Calculated properties

Q: What does DFT-r2SCAN give for NbSi (Cmcm, no. 63)?
A: The conventional cell volume (8 atoms) is 122.7 Å³.

Task: estimate the DFT-PBE result for WTeS₆ (R3̄, no. 148).
Answer: cell volume V (hexagonal axes, 24 atoms) 522.1 Å³

Task: estimate the MACE-MPA-0 (machine-learned potential) result for Ge₂Si₅C₅Sn₂ (R3m, no. 160).
Answer: conventional cell volume (hexagonal axes) 627.6 Å³ and number of formula units Z 3

Task: estimate the PET-OMat-S (machine-learned potential) result for In3N2Sb (P3m1).
Answer: cell volume 252.2 Å³ and number of atoms in the cell 12

Q: What does DFT-HSE06 give for TaNbZn₂ (P4mm, no. 99)?
A: The volume of the conventional unit cell is 67.89 Å³ and the number of formula units Z is 1.

Q: What does MACE-MPA-0 (machine-learned potential) give for SrCu₂O₂ (I4₁/amd, no. 141)?
A: The unit cell volume (Z = 4) is 301.5 Å³.

Q: What does r2SCAN+rVV10 give for C₁₂H₁₈MoN₄O₄ (Cc, no. 9)?
A: The volume of the conventional unit cell (156 atoms) is 1457 Å³.

Q: What does DFT-r2SCAN give for Ni₂GaGe₃ (P4̄m2, no. 115)?
A: The unit-cell volume is 90.12 Å³ and the number of atoms in the cell is 6.

Task: estimate the DFT-r2SCAN result for cubic Y2O3 (Ia-3).
Answer: conventional cell volume (80 atoms) 1195 Å³

Q: What does DFT-PBEsol give for K₂InBiI₆ (R3̄, no. 148)?
A: The unit cell volume (hexagonal axes, Z = 3) is 1363 Å³.

Task: estimate the DFT-r2SCAN result for Ir₆O (P3̄m1, no. 164).
Answer: conventional cell volume (Z = 2) 194.2 Å³

Task: estimate the DFT-r2SCAN result for KInGe₃Si₂ (Cmc2₁, no. 36).
Answer: unit cell volume (28 atoms) 653.8 Å³

Task: estimate the Stillinger-Weber (force field) result for HgCd3S3Te (P3m1).
Answer: unit cell volume 215.5 Å³, number of formula units Z 1 and volume per atom 26.94 Å³

Task: estimate the DFT-r2SCAN result for SbO₂ (P4₂/mnm, no. 136).
Answer: volume of the conventional unit cell 80.92 Å³ and number of atoms in the cell 6

Task: estimate the rSCAN result for Zn₅S₃SeTe (Imm2, no. 44).
Answer: cell volume V 436.2 Å³ and number of formula units Z 2

Task: estimate the MACE-MPA-0 (machine-learned potential) result for InGa₆As₇ (R3m, no. 160).
Answer: cell volume (hexagonal axes, Z = 3) 1029 Å³